P-3m1 silicon ditelluride (0001)/Pnma calcium zirconate (001) junction
functional: r²SCAN+rVV10
minimum interfacial distance: 3.05 angstrom
interface dipole: 0.06 eV

Immm Na2PtO2(001)/Im-3 iridium triantimonide (110) junction
functional: r²SCAN+rVV10
minimum interfacial distance: 1.99 angstrom

P6_3/mmc Zr3Al3C5(0001)/Fm-3m magnesium oxide (100) junction
functional: r²SCAN+rVV10
minimum interfacial distance: 1.99 angstrom
interface dipole: 1.32 eV

Cmcm zirconium disilicide (010)/I4/mmm Ba4As2O(001) junction
functional: r²SCAN+rVV10
minimum interfacial distance: 2.49 angstrom
interface dipole: 2.15 eV

I-42d SiO2(101) on R-3c NaNO3(0001)
functional: r²SCAN+rVV10
minimum interfacial distance: 1.70 angstrom

Cmcm tantalum monoboride (111)/R3c BiAlO3(11-20) junction
functional: r²SCAN+rVV10
minimum interfacial distance: 1.94 angstrom
interface dipole: -0.12 eV

Fm-3m iridium(100)/I4/mmm Sr2ZnN2(001) junction
functional: r²SCAN+rVV10
minimum interfacial distance: 3.47 angstrom
interface dipole: 3.81 eV

P6/mmm LaCu2(0001)/R-3c alumina(0001) junction
functional: r²SCAN+rVV10
minimum interfacial distance: 2.76 angstrom
interface dipole: 1.01 eV

Fm-3m HfC(100) on I-42d AgInS2(110)
functional: r²SCAN+rVV10
minimum interfacial distance: 2.21 angstrom
interface dipole: -1.20 eV

Im-3m Cs(110) on F-43m GaN(110)
functional: r²SCAN+rVV10
minimum interfacial distance: 3.12 angstrom
interface dipole: -1.64 eV

Fm-3m Pt(111) on P63/mmc TlInS2(0001)
functional: r²SCAN+rVV10
minimum interfacial distance: 2.67 angstrom
interface dipole: 1.95 eV

Fm-3m Co2FeGa(111)/F-43m boron nitride (110) junction
functional: r²SCAN+rVV10
minimum interfacial distance: 1.97 angstrom
interface dipole: -0.896 eV

I41md NbAs(101) on P-62m SrP(10-10)
functional: r²SCAN+rVV10
minimum interfacial distance: 2.34 angstrom
interface dipole: 2.15 eV

Fm-3m cobalt disilicide (111)/R-3m RbSmO2(0001) junction
functional: r²SCAN+rVV10
minimum interfacial distance: 3.63 angstrom
interface dipole: 3.22 eV

P4/mmm titanium aluminide (001)/F-43m ThNiSn(100) junction
functional: r²SCAN+rVV10
minimum interfacial distance: 2.42 angstrom
interface dipole: 0.697 eV

Cmcm nickel monoboride (110)/Pca2_1 cobalt sulfarsenide (010) junction
functional: r²SCAN+rVV10
minimum interfacial distance: 2.09 angstrom

Fd-3m YNi2(111)/Fddd silver selenate (001) junction
functional: r²SCAN+rVV10
minimum interfacial distance: 1.92 angstrom
interface dipole: -1.57 eV

Fd-3m SrPd2(110)/F-43m ScPtSb(110) junction
functional: r²SCAN+rVV10
minimum interfacial distance: 2.53 angstrom
interface dipole: -0.31 eV

Fm-3m yttrium dihydride (111)/Fm-3m calcium fluoride (111) junction
functional: r²SCAN+rVV10
minimum interfacial distance: 2.36 angstrom
interface dipole: 0.977 eV

Pm-3m NbIr3(100) on I-4m2 KGa3(112)
functional: r²SCAN+rVV10
minimum interfacial distance: 2.47 angstrom
interface dipole: 1.43 eV

Pm-3m lanthanum tristannide (111)/R-3m antimony telluride (0001) junction
functional: r²SCAN+rVV10
minimum interfacial distance: 3.34 angstrom
interface dipole: -0.45 eV

Pnma SrNbO3(010)/P-3m1 SrZn2P2(10-11) junction
functional: r²SCAN+rVV10
minimum interfacial distance: 2.55 angstrom
interface dipole: -1.01 eV

C2/m niobium diarsenide (001)/P-4m2 Ga2AsP(100) [zincblende (110)] junction
functional: r²SCAN+rVV10
minimum interfacial distance: 2.43 angstrom
interface dipole: -0.944 eV

R-3m PtCoO2(01-12)/I4_1/amd lutetium orthovanadate (100) junction
functional: r²SCAN+rVV10
minimum interfacial distance: 1.85 angstrom
interface dipole: -0.226 eV